Calculated properties

GaAlO3 (#155), Mg_Al defect by r2SCAN with HSE06 band edges → zero-phonon line (ZPL) for electron capture at q = 0 4.84 eV, E_rel (e⁻ capture at q = 0) 1.18 eV, average phonon energy for electron capture in charge state 0 64 meV, lower-bound Huang-Rhys factor for capture of an electron by the defect with charge 0 18.5, classical NMP barrier (e⁻ capture, initial charge state 0) 2.84 eV, peak photon energy emitted if electron capture by the 0 charge state is radiative 3.66 eV
Pu3Pb (#221) by r²SCAN → E_form -0.47 eV atom⁻¹